When Sr2Pd6PTe [#59] is calculated with r2SCAN, the Pd 4d electron count per atom (filled states) is 9.4, the DOS-weighted average of E − E_F over occupied Pd 4d states is -3.00 eV, the P 3p electron count per atom (filled states) is 3.7, the DOS-weighted average of E − E_F over occupied P 3p states is -4.63 eV, the Te 5s electron count per atom (filled states) is 1.7 and the DOS-weighted average of E − E_F over occupied Te 5s states is -12.95 eV. When TaMn2Pt9 [#123] is calculated with r2SCAN, the Ta 5d electron count per atom (filled states) is 3.8, the DOS-weighted average of E − E_F over occupied Ta 5d states is -4.11 eV, the Mn 3d electron count per atom (filled states) is 5.5, the DOS-weighted average of E − E_F over occupied Mn 3d states is -2.87 eV, the Pt 5d electron count per atom (filled states) is 9.0 and the DOS-weighted average of E − E_F over occupied Pt 5d states is -3.61 eV. We ran r2SCAN on ZrTiCo [#129] and found that its Zr 4d electron count per atom (filled states) is 3.2, its DOS-weighted average of E − E_F over occupied Zr 4d states is -1.73 eV, its Ti 3d electron count per atom (filled states) is 2.9, its DOS-weighted average of E − E_F over occupied Ti 3d states is -1.79 eV, its Co 3d electron count per atom (filled states) is 7.9 and its DOS-weighted average of E − E_F over occupied Co 3d states is -1.95 eV. We ran r2SCAN on Ca2AgAu2 [#127] and found that its Ag 4d electron count per atom (filled states) is 9.9, its DOS-weighted average of E − E_F over occupied Ag 4d states is -4.54 eV, its Au 5d electron count per atom (filled states) is 9.8 and its DOS-weighted average of E − E_F over occupied Au 5d states is -4.88 eV. When Ca2InMoO6 [P21/c] is calculated with r²SCAN+U, the O 2p electron count per atom (filled states) is 5.1 and the DOS-weighted average of E − E_VBM over occupied O 2p states is -3.44 eV. When Hf4CoAg [P4/mmm] is calculated with r2SCAN, the Hf 5d electron count per atom (filled states) is 3.1, the DOS-weighted average of E − E_F over occupied Hf 5d states is -1.65 eV, the Co 3d electron count per atom (filled states) is 7.8, the DOS-weighted average of E − E_F over occupied Co 3d states is -2.21 eV, the Ag 4d electron count per atom (filled states) is 9.7 and the DOS-weighted average of E − E_F over occupied Ag 4d states is -5.39 eV. We ran r²SCAN+rVV10 on Pt2IrS6 [#12] and found that its Pt 5d electron count per atom (filled states) is 8.2, its DOS-weighted average of E − E_F over occupied Pt 5d states is -4.10 eV, its Ir 5d electron count per atom (filled states) is 7.4, its DOS-weighted average of E − E_F over occupied Ir 5d states is -2.76 eV, its S 3p electron count per atom (filled states) is 4.4 and its DOS-weighted average of E − E_F over occupied S 3p states is -3.49 eV. We ran r2SCAN on Au2SbSe [#166] and found that its Se 4p electron count per atom (filled states) is 4.7 and its DOS-weighted average of E − E_F over occupied Se 4p states is -3.32 eV. When Ba2ScOsO6 [Fm-3m] is calculated with r2SCAN, the O 2p electron count per atom (filled states) is 5.1 and the DOS-weighted average of E − E_VBM over occupied O 2p states is -3.60 eV. When Bi2NiRuO8 [#65] is calculated with r²SCAN+U, the Bi 6s electron count per atom (filled states) is 1.1, the DOS-weighted average of E − E_VBM over occupied Bi 6s states is -9.82 eV, the Bi 6p electron count per atom (filled states) is 1.1, the DOS-weighted average of E − E_VBM over occupied Bi 6p states is -5.33 eV, the Ni 3d electron count per atom (filled states) is 8.1 and the DOS-weighted average of E − E_VBM over occupied Ni 3d states is -3.30 eV. When Y5Zn2Sn [#140] is calculated with r2SCAN, the Y 4d electron count per atom (filled states) is 2.2, the DOS-weighted average of E − E_F over occupied Y 4d states is -1.30 eV, the Zn 3d electron count per atom (filled states) is 9.9, the DOS-weighted average of E − E_F over occupied Zn 3d states is -7.04 eV, the Sn 5s electron count per atom (filled states) is 1.4 and the DOS-weighted average of E − E_F over occupied Sn 5s states is -7.39 eV. When C6H10N8S2 [C2/c] is calculated with r²SCAN+rVV10, the S 3p electron count per atom (filled states) is 3.9 and the DOS-weighted average of E − E_VBM over occupied S 3p states is -2.87 eV. We ran r2SCAN on ZnGa [Cmcm] and found that its Zn 3d electron count per atom (filled states) is 10, its DOS-weighted average of E − E_F over occupied Zn 3d states is -7.97 eV, its Ga 4s electron count per atom (filled states) is 1.3, its DOS-weighted average of E − E_F over occupied Ga 4s states is -6.12 eV, its Ga 4p electron count per atom (filled states) is 2.3 and its DOS-weighted average of E − E_F over occupied Ga 4p states is -4.25 eV. We ran r2SCAN on Ca3LaIn2 [Pmc21] and found that its La 5d electron count per atom (filled states) is 2.2, its DOS-weighted average of E − E_F over occupied La 5d states is -1.18 eV, its La 4f electron count per atom (filled states) is 0.1, its DOS-weighted average of E − E_F over occupied La 4f states is -0.66 eV, its In 5s electron count per atom (filled states) is 1.5 and its DOS-weighted average of E − E_F over occupied In 5s states is -5.21 eV. We ran r2SCAN on Sc2PtCu2 [#71] and found that its Sc 3d electron count per atom (filled states) is 1.9, its DOS-weighted average of E − E_F over occupied Sc 3d states is -2.38 eV, its Pt 5d electron count per atom (filled states) is 9.1, its DOS-weighted average of E − E_F over occupied Pt 5d states is -3.62 eV, its Cu 3d electron count per atom (filled states) is 9.7 and its DOS-weighted average of E − E_F over occupied Cu 3d states is -3.51 eV. We ran r2SCAN on Ba2PtIn7 [P-4m2] and found that its In 5p electron count per atom (filled states) is 2.3 and its DOS-weighted average of E − E_F over occupied In 5p states is -2.86 eV.